Computed values

When CoNi7 in I4/mmm is calculated with PET-OMat-S (machine-learned potential) (remark: without LO-TO splitting), the highest Γ-point phonon frequency is 285 cm^-1.

We ran PET-OMAD-S (machine-learned potential) on rhombohedral Sc4AuAg2Al in R-3m (remark: without LO-TO splitting) and found that its highest Γ-point phonon frequency is 277 cm^-1.

When Hf2SiN in Immm is calculated with DFT-PBEsol (remark: without LO-TO splitting), the highest Γ-point phonon frequency is 577 cm^-1.

We ran DFT (LDA) on tetragonal Hf2WCu in P4/mmm (remark: without LO-TO splitting) and found that its highest Γ-point phonon frequency is 169 cm^-1.